First-principles data

[r²SCAN] Al8 O14 Si1 (No. 26) (remark: signs depend on the cell's orientation): second harmonic generation (SHG) coefficient d32 = 0.16 pm/V, second harmonic generation (SHG) coefficient d31 = 0.15 pm/V, second harmonic generation (SHG) coefficient d33 = -0.09 pm/V
[r²SCAN] Zn2OS (I-42d) (remark: signs depend on the cell's orientation): second harmonic generation (SHG) coefficient d14 = 2.98 pm/V